Calculated properties

compound, symmetry, theory, result
Al₇Pt₄Y₃, "Immm, #71", r²SCAN, unit-cell volume 516.3 Å³; number of atoms in the cell 28
AgLa₃Se₇Si, "P6₃, #173", r²SCAN, cell volume 628.1 Å³; number of atoms in the cell 24
Li4Zn2SiGeS8, C2, LDA, volume of the unit cell 605.2 Å³; number of atoms in the cell 32
CdO₆PuRb₂, "Fm-3m, #225", r²SCAN, cell volume V (40 atoms) 616.4 Å³; volume per atom 15.41 Å³
Hf₃S₄Se₆Zr₂, "Cm, #8", HSE06+D3, cell volume 740.4 Å³; number of formula units Z 2
Mg₄SSeTe₂, "Ama2, #40", GGA-PBEsol, unit cell volume 912.5 Å³; number of atoms in the cell 32
Mo₃NPd₂, "P4₁32, #213", GGA-PBEsol, volume of the conventional unit cell (Z = 4) 312.0 Å³; volume per atom 13.00 Å³
AuGaAlP3, P3m1, PET-OMat-S (machine-learned potential), conventional cell volume (Z = 1) 126.7 Å³; volume per atom 21.12 Å³
B₂S₂Te, "P1, #1", r2SCAN+rVV10, unit cell volume 1153 Å³; number of atoms in the cell 60
Co₅Pd₃, "Pmm2, #25", EAM (force field), conventional cell volume (8 atoms) 101.7 Å³; volume per atom 12.72 Å³
HgIBr, Cmc21, r2SCAN+rVV10, volume of the unit cell (Z = 4) 427.9 Å³; volume per atom 35.66 Å³
CrFSb₂, "I4/mmm, #139", r²SCAN, unit cell volume 146.1 Å³; number of formula units Z 2
lithium aluminum disulfide (LiAlS₂), "R-3m, #166", AM05, conventional cell volume (hexagonal axes) 232.4 Å³; number of formula units Z 3
AlGaInP₂Sb, "Cm, #8", GGA-PBEsol, cell volume (Z = 4) 591.6 Å³
LiYbW2O8, P2/c, RPBE, unit cell volume 311.8 Å³; number of atoms in the cell 24
CuGeZr, "I4/mmm, #139", r2SCAN+SOC, cell volume 195.8 Å³; number of formula units Z 4; volume per atom 16.32 Å³